{"formula": "monoclinic Hg2CdTe3", "sg": "Cc", "xc": "HSE06 with spin–orbit coupling", "undoped Seebeck coefficient (best conducting, 300 K) [μV/K]": -247, "undoped Seebeck coefficient (best conducting, 600 K) [μV/K]": -137, "undoped Seebeck coefficient (best conducting, 900 K) [μV/K]": -104, "undoped Seebeck coefficient (second, 300 K) [μV/K]": -248, "undoped Seebeck coefficient (second, 600 K) [μV/K]": -136, "undoped Seebeck coefficient (second, 900 K) [μV/K]": -104}
{"formula": "tetragonal ZrPdIn2", "sg": "P4/mmm", "xc": "r2SCAN meta-GGA", "bulk modulus [GPa]": 115}
{"formula": "tetragonal AgGaTe2", "sg": "P-4m2", "xc": "r2SCAN with spin–orbit coupling", "remark": "The undoped crystal's own electrons and holes change the coefficient by 10 μV/K or more up to 10¹⁹ per cm³ at 300 K, up to 10¹⁹ at 600 K and up to 10²⁰ at 900 K, and the second set's often at heavier doping and lower temperature too. Those values, of which some even have their sign reversed, hang on the gap, and on giving electrons and holes the same relaxation time. r2SCAN usually makes a gap too narrow. HSE06 gives these bands a gap of 0.31 eV", "undoped Seebeck coefficient with scattering by density of states (300 K) [μV/K]": -75, "undoped Seebeck coefficient with scattering by density of states (600 K) [μV/K]": -53, "undoped Seebeck coefficient with scattering by density of states (900 K) [μV/K]": -59}
{"formula": "tetragonal BeMnGa4Se8", "sg": "P-4", "xc": "r2SCAN meta-GGA", "electrons per atom (filled shells, Mn 3d)": 5.3, "band centre from the valence band top (filled shells, Mn 3d) [eV]": -2.50, "electrons per atom (filled shells, Ga 4s)": 1.0, "band centre from the valence band top (filled shells, Ga 4s) [eV]": -7.04, "electrons per atom (filled shells, Ga 4p)": 1.7, "electrons per atom (filled shells, Se 4p)": 4.5}
{"formula": "cubic CuMnFe4O8", "sg": "F-43m", "xc": "r2SCAN+U", "nearest neighbours (Cu–O) [Å]": 1.98, "nearest neighbours (Mn–O) [Å]": 2.00, "nearest neighbours (Fe–O) [Å]": 2.03}
{"formula": "orthorhombic TlCuZrSe3(110) surface", "sg": "Cmcm", "case": "d_slab = 3.7 Å", "xc": "DFT (PBEsol)", "surface electron affinity [eV]": 4.37}
{"formula": "tetragonal Ta2Se", "sg": "P4/nmm", "xc": "r2SCAN meta-GGA", "highest phonon energy [meV]": 26}
{"formula": "monoclinic MgCd5S6", "sg": "Cm", "case": "-2.4% (010) biaxial strain", "xc": "r2SCAN meta-GGA", "lowest optical phonon at the zone centre (negative if imaginary) [cm⁻¹]": 40.79, "mean electronic relative permittivity": 5.132, "long-wavelength refractive index (mean over directions)": 2.265}
{"formula": "Cs3RbPb5Po(CO3)4F4", "sg": "R3m", "xc": "r2SCAN meta-GGA", "magnetic moment [μB per atom]": 0.00}
{"formula": "cubic Cs2PdAt6", "sg": "Fm-3m", "xc": "r2SCAN+rVV10", "interband ε2 (3 eV)": 3.0, "interband ε2 (5 eV)": 0.98}
{"formula": "trigonal Ti6ON", "sg": "P-31c", "xc": "r2SCAN with the coupling to phonons", "Sommerfeld coefficient γ in r2SCAN, with any correction for spin-orbit coupling [mJ/(mol K²)]": 11.27}
{"formula": "CsRu2As2", "sg": "I4/mmm", "xc": "r2SCAN meta-GGA", "plasma energy [eV]": 3.0, "root mean square Fermi speed [×10⁶ m/s]": 0.40, "coupling weighted logarithmic mean phonon energy [meV]": 12, "coupling weighted root mean square phonon energy [meV]": 19, "lambda times mean square phonon energy [meV²]": 110, "phonon energy below which half of lambda lies [meV]": 13}
{"formula": "tetragonal KCrBrCl2", "sg": "P4/mmm", "xc": "r2SCAN+U+rVV10", "states at the Fermi level per eV per atom of its element (Cr 3d)": 0.57, "states at the Fermi level per eV per atom of its element (Br 4p)": 0.065, "states at the Fermi level per eV per atom of its element (Cl 3p)": 0.047}
{"formula": "monoclinic Sr3Mg7In4", "sg": "C2/m", "xc": "r2SCAN meta-GGA", "plasma frequency [eV]": 3.41, "rms Fermi velocity [×10⁵ m/s]": 5.24, "resistivity times mean free path [×10⁻¹⁶ Ω m²]": 23.3, "lowest plasma frequency [eV]": 3.11, "highest plasma frequency [eV]": 3.77, "resistivity times mean free path along best axis [×10⁻¹⁶ Ω m²]": 18.5}
{"formula": "monoclinic BaCaFeN2", "sg": "C2/m", "xc": "Boltzmann equation in r2SCAN", "remark": "without scattering by spins", "ratio of the lattice thermal conductivity in r2SCAN at 300 K in the best direction to that in the worst": 1.6, "lattice thermal conductivity in r2SCAN at 300 K in the worst direction [W/(m K)]": 4.79, "mean lattice thermal conductivity at 300 K by the Boltzmann equation in r2SCAN [W/(m K)]": 6.21}
{"formula": "cubic Li6PO5I", "sg": "F-43m", "xc": "SevenNet-0 (machine-learned potential)", "lowest optical phonon at the zone centre (negative if imaginary) [cm⁻¹]": 120.2}
{"formula": "orthorhombic Ca4AgAu3", "sg": "Pmm2", "xc": "r2SCAN meta-GGA", "states at Fermi level with spin-orbit coupling [per eV per atom]": 0.61}
{"formula": "Pt3Sn (111)/PbO (001) interface", "xc": "r2SCAN+rVV10", "remark": "this method failed a lab check: a work of adhesion's change between two substrates", "work of separation [J/m²]": 0.79, "work of adhesion (at most twice the metal's surface energy) [J/m²]": 0.79, "contact angle [degrees]": 122}
{"formula": "BSe", "case": "Al-on-B substitution in a sheet, 1/32 substitution", "xc": "r2SCAN meta-GGA", "lattice constant a [Å]": 3.260, "height between the outermost atoms [Å]": 3.833, "mean distance from the doped site to its nearest neighbour [Å]": 2.039, "change in area per atom [%]": 1.037}
{"formula": "orthorhombic CoFeCrO4", "sg": "Imma", "xc": "r2SCAN+U and HSE06", "static dielectric constant": 10.4}
{"formula": "trigonal Sn2Sb2Te4S", "sg": "P-3m1", "case": "positive charge carriers (holes)", "xc": "HSE06 with spin–orbit coupling", "Seebeck coefficient at 900 K (doping 1e+19 per cm³) [μV/K]": 195, "Seebeck coefficient at 900 K (doping 1e+20 per cm³) [μV/K]": 220}
{"formula": "NaBiCu2F8", "sg": "I422", "xc": "r2SCAN+U", "mean Bader charge (Na) [e]": 0.91, "mean Bader charge (Bi) [e]": 2.30, "mean Bader charge (Cu) [e]": 1.42, "mean Bader charge (F) [e]": -0.76}
{"formula": "tetragonal FeRu", "sg": "P4/mmm", "xc": "r2SCAN meta-GGA", "volume [Å³ per atom]": 13.0}
{"formula": "orthorhombic YPdAs", "sg": "Pnma", "case": "absolute temperature 600 K", "xc": "r2SCAN meta-GGA", "remark": "metallic, and in good metals electrons carry most of the heat; the lattice part leaves out scattering by electrons, so may be too high", "lattice thermal conductivity (a) [W/(m K)]": 0.90, "lattice thermal conductivity (b) [W/(m K)]": 1.3, "lattice thermal conductivity (c) [W/(m K)]": 0.96}
{"formula": "tetragonal HfAg4Zn5", "sg": "P4/mmm", "xc": "r2SCAN meta-GGA", "remark": "metallic, and in good metals electrons carry most of the heat", "bulk over shear modulus": 3.06, "longitudinal sound speed [km/s]": 4.01, "transverse sound speed [km/s]": 1.92, "mean sound speed [km/s]": 2.16, "Debye temperature [K]": 255, "minimum lattice thermal conductivity [W/(m K)]": 0.69}
{"formula": "tetragonal CsMg2Cd2As3", "sg": "P4mm", "xc": "SCAN", "formation energy [eV per atom]": -0.56}
{"formula": "cubic Tl2CaNiF6", "sg": "Fm-3m", "xc": "HSE06 hybrid DFT", "sizes of the largest moments within atomic spheres (Ni) [μB]": 1.77}
{"formula": "NiIr2Si2", "sg": "P-3m1", "xc": "AM05", "density of states within about 0.4 eV of the Fermi level [states/eV per atom]": 0.454}
{"formula": "Cd0.125Zn0.875O/ZnO on ZnO(10−10)", "xc": "HSE06 with spin–orbit coupling", "electron barrier from the first layer into the second [eV]": 0.269, "calculated first layer's gap [eV]": 2.15, "calculated second layer's gap [eV]": 2.47}
{"formula": "LiPdPaS3", "sg": "Cmcm", "xc": "r2SCAN+rVV10", "energy above hull [meV/atom]": 50, "cohesive energy [eV/atom]": 5.10, "density [g/cm³]": 6.05, "formation energy with spin-orbit coupling [eV/atom]": -1.414}
{"formula": "monoclinic K2Cr2GeSe6", "sg": "C2/m", "xc": "r2SCAN+rVV10", "hole mass (along b) [m_e]": 0.41, "hole mass (along a) [m_e]": 0.93}
{"formula": "KPdCl3", "sg": "C2/m", "xc": "r2SCAN+rVV10", "distance to the next valence band [eV]": 0.03}